First-principles data

DFT-r2SCAN run on Ba2Ag7Zn2 (space group C2/m) finished: reflectance (450 nm) = 61 %, reflectance (550 nm) = 67 %, reflectance (633 nm) = 73 %, reflectance (650 nm) = 74 %
r2SCAN with HSE06 band edges run on Ni2Ge on CdSe(10-10) (remark: this method failed a lab check: a barrier's change between two contacts on one III–V crystal; this method failed a lab check: a barrier's change between two nitrides or other such compounds on Si or Ge) finished: electron barrier = 0.24 eV, hole barrier = 1.17 eV
Boltzmann equation in r2SCAN+U, with Mn's mass set to 207 run on Cd2NiMnO4 (space group P2/c), temperature: 300, mass of: Mn, mass: 207.0 (remark: without scattering by spins) finished: lattice thermal conductivity along b at 300 K by the Boltzmann equation in r2SCAN+U, with one element's mass changed = 4.69 W/(m K), lattice thermal conductivity along c at 300 K by the Boltzmann equation in r2SCAN+U, with one element's mass changed = 5.00 W/(m K)
vdW-DF-C09 run on AlIrF6 (space group R-3) finished: transverse speed of sound in a polycrystal = 2.702 km/s, elastic Debye temperature = 403.5 K
r2SCAN+rVV10 shifted to the HSE06 gap run on WMoSe2S2 (space group P3m1) finished: calculated onset above band gap = 0.95 eV, onset of direct absorption at 10 per μm = 2.10 eV, direct absorption at 589 nm = 10 per μm, efficiency of an ideal solar cell 0.5 μm thick by direct absorption = 10.8 %
DFT-HSE06 run on Ra2CoF6 (space group I4/mmm) finished: sizes of the largest moments within atomic spheres (Co) = 2.60 μB
DFT (LDA) run on Zn3STe2 (space group Imm2) (remark: doubtful: it includes the strain energy of another functional's geometry) finished: formation energy = -0.52 eV/atom
DFT-r2SCAN run on BaZnSn2 (space group Cmcm), (010) surface, ending in half a plane of Ba over Zn and, on the other side, ending in half a plane of Ba over Sn finished: mean surface energy = 0.83 J/m², mean tensile surface stress averaged over directions = 0.4 N/m